[r²SCAN] BaAgIn₃ (space group I4mm): energy width ΔE of the hyperbolic window = 0.00 eV, average imaginary part of the interband relative permittivity (800–2500 nm) = 26
[r²SCAN] Pd₄Pt₄Sb (space group I4/mmm): energy width ΔE of the hyperbolic window = 0.00 eV, average imaginary part of the interband relative permittivity (800–2500 nm) = 59
[r2SCAN+rVV10] RbAl2Br8 (space group C2/m): energy width ΔE of the hyperbolic window = 1.67 eV, average imaginary part of the interband relative permittivity (800–2500 nm) = 0.46
[r²SCAN] Hf₂Ta₂Ir (space group I4/mmm): energy width ΔE of the hyperbolic window = 0.00 eV, average imaginary part of the interband relative permittivity (800–2500 nm) = 48
[r²SCAN] MgRh5In4 (space group P4/mmm): energy width ΔE of the hyperbolic window = 0.00 eV, average imaginary part of the interband relative permittivity (800–2500 nm) = 24
[r²SCAN] Y₄Mg₃Ni (space group P4/mmm): energy width ΔE of the hyperbolic window = 0.00 eV, average imaginary part of the interband relative permittivity (800–2500 nm) = 28
[r²SCAN] HfZr (space group C2/m): energy width ΔE of the hyperbolic window = 0.00 eV, average imaginary part of the interband relative permittivity (800–2500 nm) = 37
[r²SCAN] BaPd2Zn9 (space group I41/amd): energy width ΔE of the hyperbolic window = 0.00 eV, average imaginary part of the interband relative permittivity (800–2500 nm) = 55
[r²SCAN] SrIrIn3 (space group P21/m): energy width ΔE of the hyperbolic window = 0.00 eV, average imaginary part of the interband relative permittivity (800–2500 nm) = 38
[r²SCAN] Mo4SiB (space group P4/mcc): energy width ΔE of the hyperbolic window = 0.00 eV, average imaginary part of the interband relative permittivity (800–2500 nm) = 44
[r²SCAN] CaPd2P (space group Cmcm): energy width ΔE of the hyperbolic window = 0.00 eV, average imaginary part of the interband relative permittivity (800–2500 nm) = 23
[r²SCAN] CaMg2Ga2 (space group I4/mmm): energy width ΔE of the hyperbolic window = 0.00 eV, average imaginary part of the interband relative permittivity (800–2500 nm) = 19
[r²SCAN] Ba₂Pt₆InGa (space group R-3m): energy width ΔE of the hyperbolic window = 0.00 eV, average imaginary part of the interband relative permittivity (800–2500 nm) = 33
[r²SCAN] Nb2V4W3 (space group P-3m1): energy width ΔE of the hyperbolic window = 0.00 eV, average imaginary part of the interband relative permittivity (800–2500 nm) = 25
[r²SCAN] K₂Zn₃ScF₁₂ (space group R-3m): energy width ΔE of the hyperbolic window = 0.62 eV, average imaginary part of the interband relative permittivity (800–2500 nm) = 1.4